[r²SCAN+rVV10] bcc sodium (100)/rock-salt thorium monophosphide (100), coincidence cell 2: ideal work of separation (W_sep) = 0.582 J m⁻², minimum interfacial distance = 2.74 angstrom, contact potential difference Φ(Na) − Φ(ThP) = -0.163 eV
[r²SCAN+rVV10] cubic carbon (100)/orthorhombic gadolinium aluminate (100): ideal work of separation (W_sep) = 2.32 J m⁻², minimum interfacial distance = 1.44 angstrom, potential step due to the interface dipole = 2.50 eV
[r²SCAN+rVV10] orthorhombic lanthanum yttrium oxide (100)/cubic copper(I) bromide (100): ideal work of separation (W_sep) = 0.729 J m⁻², minimum interfacial distance = 1.84 angstrom, potential step due to the interface dipole = -1.44 eV
[r²SCAN+rVV10] Fm-3m CaF2(111) on R-3m YOF(01-12), fit 2: ideal work of separation (W_sep) = 1.47 J m⁻², minimum interfacial distance = 2.32 angstrom, potential step due to the interface dipole = -0.305 eV
[r²SCAN+rVV10] cubic FeNi3 (110)/cubic silver hexafluoroantimonate (110) (remark: this method failed a lab check: work of separation): ideal work of separation (W_sep) = 1.91 J m⁻²
[r²SCAN+rVV10] MAX-phase V2GaC (0001)/bcc chromium (100), coincidence cell 2: ideal work of separation (W_sep) = 3.81 J m⁻², minimum interfacial distance = 2.41 angstrom, contact potential difference Φ(V2GaC) − Φ(Cr) = 1.03 eV
[r²SCAN+rVV10] Fm-3m PbTe(110) on Pnma Ca3AsN(100): ideal work of separation (W_sep) = 1.08 J m⁻², minimum interfacial distance = 2.92 angstrom
[r²SCAN+rVV10] tetragonal molybdenum dioxide (100)/cubic germanium (100) (remark: this method failed a lab check: work of separation): ideal work of separation (W_sep) = 1.28 J m⁻²
[r²SCAN+rVV10] Fm-3m NaF(100) on R-3m RbLuSe2(11-20), fit 2: ideal work of separation (W_sep) = 0.419 J m⁻², minimum interfacial distance = 2.16 angstrom, potential step due to the interface dipole = -1.79 eV
[r²SCAN+rVV10] cubic cadmium telluride (110)/tetragonal copper indium sulfide (110): ideal work of separation (W_sep) = 0.404 J m⁻², minimum interfacial distance = 2.59 angstrom, potential step due to the interface dipole = -0.515 eV
[r²SCAN+rVV10] I4/mmm NbGa3(112) on P63/mmc Ru(10-11): ideal work of separation (W_sep) = 4.59 J m⁻², minimum interfacial distance = 2.49 angstrom, contact potential difference Φ(NbGa3) − Φ(Ru) = -0.722 eV
[r²SCAN+rVV10] P63/mmc Ti2AlN(0001) on P63/mmc Al5C3N(0001) (remark: this method failed a lab check: work of separation): ideal work of separation (W_sep) = 2.11 J m⁻²
[r²SCAN+rVV10] tetragonal AlInAs2 (100) [zincblende (110)]/orthorhombic rhodium(III) sulfide (100): ideal work of separation (W_sep) = 1.29 J m⁻², minimum interfacial distance = 2.29 angstrom, potential step due to the interface dipole = -0.31 eV
[r²SCAN+rVV10] orthorhombic Ba2ZnBi2 (010)/cubic barium sulfide (100): ideal work of separation (W_sep) = 0.413 J m⁻², minimum interfacial distance = 3.37 angstrom, potential step due to the interface dipole = 0.377 eV
[r²SCAN+rVV10] Cmc21 BaZnF4(110) on Pmc21 ScAlN2(100) [wurtzite (11-20)], fit 2: ideal work of separation (W_sep) = 2.03 J m⁻², minimum interfacial distance = 1.77 angstrom, potential step due to the interface dipole = -1.21 eV
[r²SCAN+rVV10] Cmcm BaPd(010) on P-4m2 Ga2AsP(112) [zincblende (110)] (remark: this method failed a lab check: work of separation): ideal work of separation (W_sep) = 0.859 J m⁻²
[r²SCAN+rVV10] B2 TbMg (100)/orthorhombic nickel germanide (001): ideal work of separation (W_sep) = 3.14 J m⁻², minimum interfacial distance = 2.64 angstrom, contact potential difference Φ(TbMg) − Φ(NiGe) = -1.69 eV
[r²SCAN+rVV10] tetragonal lanthanum oxychloride (001)/orthorhombic lead zirconate (001): ideal work of separation (W_sep) = 0.647 J m⁻², minimum interfacial distance = 2.77 angstrom, potential step due to the interface dipole = -0.322 eV
[r²SCAN+rVV10] tetragonal yttrium tetraboride (001)/scheelite calcium tungstate (001) (remark: this method failed a lab check: work of separation): ideal work of separation (W_sep) = 1.85 J m⁻²
[r²SCAN+rVV10] cubic YZn (111)/α-Pa (101), coincidence cell 2: ideal work of separation (W_sep) = 2.27 J m⁻², minimum interfacial distance = 2.79 angstrom, contact potential difference Φ(YZn) − Φ(Pa) = 0.100 eV
[r²SCAN+rVV10] Au(001) on ReB2(11−20) (rhenium diboride structure): separation work = 3.23 J m⁻², work of adhesion W_ad (at most 2γ_metal) = 2.79 J m⁻², equilibrium contact angle = 0 deg, interface spacing = 1.99 angstrom
[r²SCAN+rVV10] titanium disilicide (001) (Fddd)/β-PbF2 (111) (remark: this method failed a lab check: work of separation): ideal work of separation (W_sep) = 1.16 J m⁻²
[r²SCAN+rVV10] gold (111) on a molybdenum trioxide (100) (molybdite type) substrate (remark: this method failed a lab check: a work of adhesion's change between two substrates): separation work = 0.40 J m⁻², work of adhesion W_ad (at most 2γ_metal) = 0.40 J m⁻², equilibrium contact angle = 132 deg
[r²SCAN+rVV10] Fm-3m K2SnCl6(100) on Fm-3m PbS(100), fit 3: ideal work of separation (W_sep) = 0.239 J m⁻², minimum interfacial distance = 3.23 angstrom, potential step due to the interface dipole = -0.593 eV
[r²SCAN+rVV10] orthorhombic germanium selenide (100)/anti-Ruddlesden–Popper Ca4Bi2O (001): ideal work of separation (W_sep) = 0.65 J m⁻², minimum interfacial distance = 2.99 angstrom, potential step due to the interface dipole = 0.55 eV
[r²SCAN+rVV10] tetragonal Ti5Si4 (100)/orthorhombic copper germanium telluride (010): ideal work of separation (W_sep) = 2.07 J m⁻², minimum interfacial distance = 2.31 angstrom, contact potential difference Φ(Ti5Si4) − Φ(Cu2GeTe3) = -0.82 eV
[r²SCAN+rVV10] tetragonal TiAlN2 (001) [rock salt (100)]/bcc sodium (100): ideal work of separation (W_sep) = 0.57 J m⁻², minimum interfacial distance = 2.68 angstrom, contact potential difference Φ(TiAlN2) − Φ(Na) = -0.97 eV
[r²SCAN+rVV10] rhombohedral RbSmSe2 (0001)/rhombohedral bismuth telluride (0001): ideal work of separation (W_sep) = 0.24 J m⁻², minimum interfacial distance = 3.80 angstrom
[r²SCAN+rVV10] rhombohedral alumina (01-12)/rhombohedral indium borate (10-11): ideal work of separation (W_sep) = 1.48 J m⁻², minimum interfacial distance = 1.88 angstrom, potential step due to the interface dipole = 0.0587 eV
[r²SCAN+rVV10] Imm2 Cu2GeTe3(101) on Fm-3m Al(111): ideal work of separation (W_sep) = 1.22 J m⁻², minimum interfacial distance = 2.50 angstrom, contact potential difference Φ(Cu2GeTe3) − Φ(Al) = 0.56 eV
[r²SCAN+rVV10] delafossite PtCoO2 (01-12)/cuprite cuprous oxide (110) (remark: this method failed a lab check: work of separation): ideal work of separation (W_sep) = 1.52 J m⁻²
[r²SCAN+rVV10] hexagonal magnesium (0001)/cubic CoGa (110): ideal work of separation (W_sep) = 2.24 J m⁻², minimum interfacial distance = 2.56 angstrom, contact potential difference Φ(Mg) − Φ(CoGa) = -1.12 eV